Computed values

DFT (r2SCAN) run on HfZrCuIn (No. 99) finished: 5d orbital population per Hf atom (occupied states) = 3.2, mean energy of the filled hafnium 5d states measured from the Fermi level = -2.00 eV, 4d orbital population per Zr atom (occupied states) = 3.2, mean energy of the filled zirconium 4d states measured from the Fermi level = -1.73 eV, 3d orbital population per Cu atom (occupied states) = 9.6, mean energy of the filled copper 3d states measured from the Fermi level = -3.48 eV
r2SCAN+U+rVV10 run on NaMn2InBr6 (No. 15) finished: ΔHf = -1.17 eV per atom